First-principles data

Task: estimate the HSE06 + spin-orbit coupling result for electrons in Cu2GaAlS4 (space group I-4).
Answer: Seebeck coefficient (1e+18 cm⁻³ doping, 900 K) -459 μV/K, Seebeck coefficient (1e+19 cm⁻³ doping, 900 K) -267 μV/K and Seebeck coefficient (1e+20 cm⁻³ doping, 900 K) -119 μV/K